Simulation summary

RbAuSe [Cmcm], Se vacancy, in the growth that favours it most by r²SCAN+rVV10 with HSE06 band edges -> formation energy with Fermi level at valence band top (charge +1) 2.02 eV, formation energy with Fermi level at valence band top (charge 0) 1.60 eV, formation energy with Fermi level at valence band top (charge -1) 4.28 eV, formation energy with Fermi level at valence band top (charge -2) 6.64 eV
(100)-oriented CrB-type YGe surface, thickness t = 6.4 Å by r²SCAN+rVV10 -> work function 3.95 eV
La2Zr2S7 [Fd-3m] by DFT-LDA -> calculated smallest direct gap 1.307 eV
Cu2NiSe4 [P-1, triclinic] by r2SCAN meta-GGA -> magnetisation 0.055 T, spin polarisation at Fermi level 16 %
Zr2CuAl3 [Cm, monoclinic] by r2SCAN meta-GGA -> electrons per atom (filled shells, Zr 4d) 3.2, band centre from the Fermi level (filled shells, Zr 4d) -1.88 eV, electrons per atom (filled shells, Cu 3d) 9.7, band centre from the Fermi level (filled shells, Cu 3d) -3.50 eV, electrons per atom (filled shells, Al 3p) 2.4, band centre from the Fermi level (filled shells, Al 3p) -2.91 eV
Ru3WO8 [Immm, orthorhombic] by SevenNet-l3i5 (machine-learned potential) -> lowest optical phonon at the zone centre (negative if imaginary) 96.73 cm⁻¹
Sc2WO6 [P42/mnm], (100) surface, ending in O over 2 O by r2SCAN meta-GGA -> tensile surface stress averaged over directions 0.1 N/m
PuTiBr6 [C2/m, monoclinic] by r²SCAN+U+rVV10 -> site moments (Pu) 4.82 μB, site moments (Ti) 0.89 μB
Ni5Al [Cmmm, orthorhombic] by r2SCAN meta-GGA -> elastic constant (C44) 146 GPa, elastic constant (C55) 147 GPa, elastic constant (C66) 142 GPa
NbPd2Pt [I4/mmm, tetragonal] by r2SCAN meta-GGA -> unscreened plasma energy of free electrons 4.81 eV, least unscreened plasma energy over polarisations 3.80 eV, lowest plasmon 21.74 eV, sunlight absorbed by an opaque piece 43 %, daylight through a 10 nm film 13 %, width of hyperbolic range 0.00 eV
BaSrPb2S4 [P2/m, monoclinic] by HSE06 hybrid DFT -> calculated band gap 2.44 eV
CaAl2SiO6 [C2/c, monoclinic] by r2SCAN meta-GGA -> elastic constant (C44) 29.3 GPa, elastic constant (C55) 44.2 GPa, elastic constant (C66) 51.5 GPa, elastic constant (C15) 6.2 GPa, elastic constant (C25) -9.2 GPa, elastic constant (C35) -21.0 GPa